Computed values

| Crystal | Symmetry | Method | Remark | Result |
|---|---|---|---|---|
| K2CeReO6 | P4mm | r2SCAN+U | - | net magnetic moment 0.00 μB/formula unit |
| Ba2CuSi2O7 | P-42_1m | HSE06 hybrid DFT | other calculations of this phase find no net moment | total magnetic moment 1.00 μB/formula unit |
| La2CuFeO6 | R-3 | HSE06 hybrid DFT | - | total magnetic moment 3.0 μB/formula unit |
| Be23Si5N22 | Pm | r2SCAN meta-GGA | - | magnetic moment per formula unit 0.00 μB |